Calculated properties

## GdCoIr2B2 in P6/mmm
DFT (r2SCAN) results
net moment: 6.79 μB per formula unit

## NdOsSi3 in I4mm
DFT (r2SCAN) results
remark: 4f moments left out
magnetic moment: 0.00 μB/formula unit